Within r2SCAN meta-GGA, K2Ga2As2O (C2/m, No. 12) is found to have a calculated energy gap of 1.34 eV.